formula	space group	theory	remark	result
orthorhombic WAs	Pnma	CHGNet 0.3.0 (machine-learned potential)	-	unit cell volume (Z = 4) 133.4 Å³; volume per atom 16.67 Å³
CsKSnF6	P3m1	LDA	-	volume of the unit cell (9 atoms) 143.2 Å³
hexagonal AgTiAl$_2$	P-6m2	EAM (force field)	doubtful: it relaxed to a cell whose proportions differ from the given one's by over 8%	cell volume (4 atoms) 69.40 Å³
monoclinic Ru$_2$PdNiSi$_4$	Pm	HSE06	-	unit cell volume 106.1 Å³; number of atoms in the cell 8
tetragonal Sc$_5$Ag$_4$Si	P4/mmm	PET-MAD-S 1.6 (machine-learned potential)	-	volume of the conventional unit cell (Z = 1) 196.2 Å³
rhombohedral Ga$_3$Al$_2$As$_2$Sb$_3$	R3m	PBEsol	-	volume of the unit cell (hexagonal axes, 30 atoms) 785.5 Å³
trigonal In$_4$Te$_2$SeS	P3m1	PBE+D3(BJ)	-	conventional cell volume 248.2 Å³; number of atoms in the cell 8
TlCuZn10S12	Cm	r²SCANh	-	cell volume 961.9 Å³; number of formula units Z 2
SnHfGe2	R3m	r2SCAN	-	cell volume (hexagonal axes) 342.8 Å³; number of formula units Z 3
phenakite-type Be$_2$GeO$_4$	-	r²SCAN+rVV10	-	unit cell volume (hexagonal axes, Z = 18) 1181 Å³; volume per atom 9.370 Å³
tetragonal CeY$_3$Ag$_2$	P4/mmm	LDA	-	unit cell volume (Z = 1) 142.6 Å³
trigonal MnCl$_2$	P-3m1	r²SCAN+U	-	unit-cell volume (Z = 1) 72.69 Å³; volume per atom 24.23 Å³
monoclinic Zr$_2$TaMoC$_4$	P2/m	SevenNet-0 (machine-learned potential)	-	unit cell volume (Z = 1) 95.48 Å³
hexagonal CdS	P-6m2	LDA	-	cell volume (Z = 1) 39.50 Å³; volume per atom 19.75 Å³
monoclinic BaHgPb	C2/m	PET-OMAD-S (machine-learned potential)	-	volume of the unit cell (12 atoms) 386.9 Å³
orthorhombic Ta$_2$Te$_5$	Pmm2	r²SCAN+rVV10	-	volume of the unit cell (Z = 4) 771.4 Å³